PdSeO3 (P21/m)
functional: r2SCAN + SOC
remark: The undoped crystal's own electrons and holes change the coefficient by 10 μV/K or more up to 10¹⁸ per cm³ at 900 K, and the second set's often at heavier doping and lower temperature too. Those values hang on the gap, and on giving electrons and holes the same relaxation time. r2SCAN usually makes a gap too narrow. HSE06 gives these bands a gap of 2.80 eV
undoped Seebeck coefficient at 900 K: 22 μV/K

SnNSe (P2_1/c)
functional: r2SCAN + SOC
valence-band spin splitting: 0.00 meV
spin-splitting parameter α of the valence band: 0.00 eV Å
spin-orbit-induced spin splitting in the conduction band: 0.00 meV
linear spin-splitting coefficient of the conduction band: 0.00 eV Å

LaGa2 (P6/mmm)
functional: r2SCAN meta-GGA
average interband ε₂ between 800 and 2500 nm: 15

SrCaCu2F8 (I-4)
functional: r2SCAN meta-GGA
energy above hull (E_hull): 80 meV per atom
E_coh: 4.54 eV per atom
mass density: 4.17 g cm⁻³

SrW2O6(111) (C2/m), terminated by 2 O, with W beneath, from the bulk band edges
functional: HSE06 hybrid DFT
surface ionization energy: 4.92 eV

MgNi2O3 (C2/c)
functional: rigid-ion Morse (force field)
remark: not the ground state
average volume per atom: 9.3 Å³/atom

LuNiBC (P4/nmm)
functional: r2SCAN meta-GGA
main component Vzz of the EFG tensor at C: -1.54 ×10²¹ V/m²
η of the EFG at C: 0.00

Zr6PtGa (Pm-3)
functional: r2SCAN meta-GGA
bulk modulus: 117 GPa

GaS (0001) [P6_3/mmc]/TiO2 (100) [P4_2/mnm] heterostructure
functional: r2SCAN+rVV10 with HSE06 band edges
VBO (film relative to the substrate): 2.29 eV
CBO (film relative to the substrate): 1.19 eV

MgCdHg2Te4 (I-4m2)
functional: r2SCAN meta-GGA
D(E) averaged from about 0.2 eV below to about 0.2 eV above EF: 0.417 states/eV per atom

Y4SnPTe2 (P2/m), neutral missing Sn atom (v(Sn)), 32 atoms/cell
functional: DFT-LDA
D(E) averaged from about 0.4 eV below to about 0.4 eV above EF: 0.402 states/eV per atom

ZrVFe (Amm2)
functional: r2SCAN meta-GGA
intraband plasma frequency: 1.72 eV
r.m.s. Fermi speed: 1.70 ×10⁵ m/s
bulk resistivity × electron mean free path: 30.2 ×10⁻¹⁶ Ω m²
lowest free-carrier plasma energy: 0.65 eV
plasma frequency along the direction where it is highest: 2.25 eV
resistivity scaling figure of merit ρλ for the best axis: 18.9 ×10⁻¹⁶ Ω m²

Sn2O3 (R-3), hole transport
functional: HSE06 + SOC
Seebeck coefficient (1e+18 cm⁻³ doping, 900 K): 594 μV/K
Seebeck coefficient (1e+19 cm⁻³ doping, 900 K): 396 μV/K
Seebeck coefficient (1e+20 cm⁻³ doping, 900 K): 211 μV/K
Seebeck coefficient (1e+21 cm⁻³ doping, 900 K): 97 μV/K

orthorhombic MgSiN2
functional: r2SCAN meta-GGA
enthalpy of formation: -1.37 eV per atom

Mg2Si (110) [Fm-3m]/SnO2 (110) [P4_2/mnm] heterostructure
functional: r2SCAN+rVV10 with HSE06 band edges
VBO (film relative to the substrate): 3.46 eV
CBO (film relative to the substrate): 1.15 eV

I4/mmm In(110) on Pm-3m ErMg(110), fit 4
functional: r2SCAN+rVV10
work of interfacial separation: 1.98 J m-2
shortest interatomic distance across the interface: 2.99 Å
contact potential difference: 0.258 eV

VSiF6 (R-3), (01-12) surface, ending in F over 2 F
functional: r2SCAN+U
surface energy γ: 0.54 J m-2

FrRhF6 (R-3)
functional: r2SCAN meta-GGA
maximum local spin magnetic moment μ_spin within a sphere: 1.02 μ_B

TiRuOsO6 (P4_2nm)
functional: r2SCAN+U
bulk modulus: 263 GPa

Ni12AlB5 (Immm)
functional: r2SCAN meta-GGA
average volume per atom: 9.1 Å³/atom

CsCuCl2 (R-3m)
functional: r2SCAN + SOC
valence-band spin splitting: 0.00 meV
spin-splitting parameter α of the valence band: 0.00 eV Å
spin-orbit-induced spin splitting in the conduction band: 0.00 meV
linear spin-splitting coefficient of the conduction band: 0.00 eV Å

Y3Ni2Sn4 (C2/m), 119Sn Mössbauer spectrum
functional: r2SCAN meta-GGA
⟨δ⟩ relative to CaSnO3 or SnO2: 1.80 mm/s

SmOF (Pnma)
functional: r2SCAN meta-GGA
occupation n_5d per Sm atom: 1.2
DOS-weighted average of E − E_VBM over occupied Sm 5d states: -2.36 eV
occupation n_2p per O atom: 4.9
DOS-weighted average of E − E_VBM over occupied O 2p states: -1.10 eV
occupation n_2p per F atom: 5.6
DOS-weighted average of E − E_VBM over occupied F 2p states: -3.81 eV

WMoTe4 (Cmm2), hole transport
functional: HSE06 + SOC
maximum PF/τ at 300 K: 6.3 ×10¹⁰ W/(m K² s)
maximum PF/τ at 600 K: 14 ×10¹⁰ W/(m K² s)
maximum PF/τ at 900 K: 24 ×10¹⁰ W/(m K² s)

LuAuGe (P6_3mc)
functional: r2SCAN meta-GGA
stiffness coefficient c11: 185 GPa
stiffness coefficient c12: 111 GPa
stiffness coefficient c13: 61.3 GPa
stiffness coefficient c33: 147 GPa
stiffness coefficient c44: 61.5 GPa

AtI (Cmcm)
functional: HSE06 hybrid DFT
calculated band gap Eg: 1.75 eV

Sc3Ru2Si3 (Cmcm)
functional: r2SCAN meta-GGA
resistivity–mean free path product along the worst axis: 56.1 ×10⁻¹⁶ Ω m²

HP-(VO)2P2O7
functional: r2SCAN+U
B/G: 1.11
longitudinal sound velocity vL: 6.84 km s⁻¹
vt: 4.37 km s⁻¹
average elastic wave velocity vm: 4.80 km s⁻¹
Debye characteristic temperature: 634 K
glass limit of κ_lat: 1.7 W/(m K)

Ba3SrCa2Mo2O12 (P-4m2)
functional: r2SCAN meta-GGA
remark: has imaginary modes
lowest phonon frequency ω_min (imaginary shown as negative): -120 cm⁻¹
maximum phonon frequency: 823 cm⁻¹

Rb2Sb4S7 (P2_1/c)
functional: r2SCAN meta-GGA
mass density: 3.82 g cm⁻³
E_hull (compound itself excluded from the hull): 7 meV per atom
E_coh: 3.15 eV per atom

NbAl3 (P4/mmm)
functional: OFR2
average volume per atom: 16.3 Å³/atom

C5H5BBrF4N (C2/c)
functional: r2SCAN+rVV10
shortest H–N distance: 1.02 Å
shortest C–H distance: 1.08 Å
shortest C–C bond length: 1.38 Å
shortest B–F distance: 1.40 Å
shortest C–Br distance: 1.88 Å